Computed values

According to DFT (r2SCAN), Cu$_2$HgSnS$_4$ (I-42m) has a unit cell volume (16 atoms) of 341.2 Å³ and a volume per atom of 21.33 Å³.